compound	symmetry	case	functional	remark	result	experiment
TlInBr3	P21/c	-	r²SCAN+rVV10	-	formation energy -0.91 eV/atom	-
Ti4InSiC2	P-6m2	-	HSE12s	-	incompressibility 166 GPa	-
PbHg3TeSe3	Cm	-	PET-OMat-S+D3(BJ) (machine-learned potential)	-	polycrystalline shear modulus in the Voigt-Reuss-Hill approximation 9.06 GPa; Young's modulus (Voigt–Reuss–Hill average) 24.79 GPa; VRH Poisson's ratio 0.368; speed of sound (longitudinal, polycrystalline) 2.323 km/s; transverse wave speed c_T in a polycrystalline solid 1.063 km/s; Debye temperature from elastic constants 114.3 K	-
LaNiPdSbAs	P4/nmm	-	DFT (r2SCAN)	-	As 4s partial density of states at the Fermi level per eV per As atom 0.019; As 4p partial density of states at the Fermi level per eV per As atom 0.42	-
Rb2TlInCl4	P2/m	-	r²SCAN+SOC	-	VB spin splitting 0.00 meV; α (VB spin splitting) 0.00 eV Å; conduction-band spin splitting 0.00 meV; conduction band spin splitting parameter α_c 0.00 eV Å	-
Zr3Cu2Zn	Fd-3m	-	DFT (r2SCAN)	-	R(450 nm) 52 %; R(550 nm) 64 %; R(633 nm) 63 %; R(650 nm) 62 %	-
double perovskite La2CoFeO6	R-3	-	r²SCAN+U	-	dE_g/dP 1.4 meV/GPa; calculated bandgap volume deformation potential α_V -0.25 eV; calculated slope of the minimum direct gap vs. ln(V/V_0) -0.15 eV; volume scaling exponent of the magnetic moment 0.69; bulk modulus (K) 180 GPa	-
Ga3Al3As2Sb4	P3m1	-0.8% (10-10) biaxial strain	DFT (r2SCAN)	-	calculated E_gap 0.00 eV	-
amorphous SnO2	-	-	r²SCAN+rVV10	a learned potential made the glass	harmonic c_V at 500 K 0.441 J g⁻¹ K⁻¹; harmonic c_V at 600 K 0.456 J g⁻¹ K⁻¹	-
Si7As5	P2/m	-	DFT (r2SCAN)	-	incompressibility 31 GPa	-
KNa2In3I6	C2/m	-	r²SCAN+rVV10	-	ΔE_hull 49 meV per atom; energy of cohesion 2.64 eV/atom; calculated density 4.24 g/cm³; heat of formation with spin-orbit effects included -0.969 eV/atom	-
tetragonal silver cadmium iodide	I-42m	+1.2% (100) biaxial strain	vdW-DF-cx	without LO-TO splitting	maximum zone-center phonon frequency (no LO-TO splitting) 151 1/cm	-
monoclinic hafnia	-	Ba_{Hf}-F_{i} complex	DFT (r2SCAN)	Ba_Hf–F_i can rearrange into a lower defect; the host may rearrange around Ba_Hf(0); the host may rearrange around F_i(0); F_i can rearrange into a lower defect	binding energy for (Ba_{Hf}–F_{i})^{0} from Ba_{Hf}^{0} + F_{i}^{0} (> 0 is attractive) 1.51 eV	-
Ni19Ge12	C2	-	DFT (r2SCAN)	-	modulus of rigidity 62 GPa; E 167 GPa	-
AlRhO3	P63/mmc	-	DFT (r2SCAN)	-	ΔE_hull 39 meV per atom; energy of cohesion 5.59 eV/atom; calculated density 5.98 g/cm³	-
In3O3N	R-3m	temperature: 300 K	DFT (r2SCAN)	-	a-axis lattice thermal conductivity of a single 100 nm grain 7.3 W/m·K; lattice thermal conductivity κ_L of an individual 100 nm crystallite along the b axis 7.3 W/m·K; grain-interior phonon thermal conductivity parallel to c at 100 nm grain size 8.0 W/m·K	-
cadmium silicon phosphide	I-42d	-	hybrid DFT (HSE06)	-	T_Debye 397 K	Debye temperature = 282 K (chalcopyrite)
beryllium carbide	Fm-3m	Be_{i}	DD-RSH-CAM	further charges may be stable	(+2/+1) CTL above the VBM 2.00 eV; (+2/+1) CTL below the CBM 0.08 eV; (+1/0) CTL above the VBM 2.05 eV; (+1/0) CTL below the CBM 0.02 eV	-
Li4Fe7O12	C2/m	-	r²SCAN+U	-	net magnetization after relaxing the spin orientations 0.00 T; net moment per magnetic atom from an unconstrained noncollinear calculation 0.00 μ_B	-
Tl2SiSe3	P-1	-	r²SCAN+SOC	-	largest principal value of the undoped σ/τ tensor at 900 K 0.00055 ×10¹⁸ per Ω m s; relaxation-time-normalized conductivity at 900 K (undoped, second-highest principal value) 0.00043 ×10¹⁸ per Ω m s; undoped electrical conductivity normalised by relaxation time τ (third principal axis, 900 K) 0.00028 ×10¹⁸ per Ω m s	-
beta-Ga2O3	C2/m	Be on Ga's site next to In on Ga's site	hybrid DFT (HSE06)	-	(+1/0) CTL above the VBM 0.56 eV; (+1/0) CTL below the CBM 3.62 eV; (0/-1) CTL above the VBM 1.16 eV; (0/-1) CTL below the CBM 3.02 eV	-
AlSiP3	Pnma	-	HSE06+SOC	-	S (undoped, τ ∝ 1/DOS, 600 K) -497 μV K⁻¹; S (undoped, τ ∝ 1/DOS, 900 K) -315 μV K⁻¹	-
LaYAg	Cmcm	-	DFT (r2SCAN)	-	Im ε_inter at ħω = 0.5 eV 68; Im ε_inter at ħω = 0.75 eV 47; Im ε_inter at ħω = 1 eV 33; Im ε_inter at ħω = 1.25 eV 24; Im ε_inter at ħω = 1.5 eV 21; Im ε_inter at ħω = 2 eV 16	-
HfBeGe	P63/mmc	-	DFT (r2SCAN)	-	ρ_ph(300 K) along the best-conducting direction (r2SCAN) 14.72 micro-ohm cm; ρ_max/ρ_min over crystal directions in r2SCAN 1.05; ρ_ph(77 K) from Ziman's formula with r2SCAN 2.00 micro-ohm cm; phonon-limited (1/ρ)(dρ/dT) at T = 300 K from r2SCAN 0.400 % per K; Drude relaxation time at 300 K 47.1 fs; ħω_p (r²SCAN) 2.64 eV	-